We ran r2SCAN+rVV10 on SiP2 (P-42m) and found that its volume of the conventional unit cell is 381.4 Å³ and its number of atoms in the cell is 21.
We ran PET-MAD-S 1.6+D3(BJ) (machine-learned potential) on tausonite (strontium titanium oxide) and found that its volume of the conventional unit cell (Z = 1) is 58.99 Å³.
When dithorium trisulfide (#62) is calculated with PBE0, the volume of the conventional unit cell is 464.4 Å³ and the number of atoms in the cell is 20.
When Ca1 Cu1 Pt1 Si2 (#119) is calculated with MACE-MPA-0 (machine-learned potential), the volume of the conventional unit cell is 170.1 Å³, the number of formula units Z is 2 and the volume per atom is 17.01 Å³.
We ran r2SCAN+U on Cr1 F6 Mn2 (#136) and found that its volume of the conventional unit cell is 233.6 Å³ and its number of atoms in the cell is 18.
We ran r2SCAN+rVV10 on Ag2 Br6 Te1 (#14) and found that its volume of the conventional unit cell (18 atoms) is 498.8 Å³.
We ran r2SCAN+rVV10 on Mo2 Te6 V1 (#12) and found that its volume of the conventional unit cell is 471.8 Å³ and its number of formula units Z is 2.
We ran PET-MAD-S 1.6 (machine-learned potential) on As1 Be1 Na1 (#194) and found that its volume of the conventional unit cell (6 atoms) is 112.3 Å³.